DFT results

- hexagonal TiZn₂ (#194): SevenNet-l3i5 (machine-learned potential) unit-cell volume 182.7 Å³, number of atoms in the cell 12, volume per atom 15.22 Å³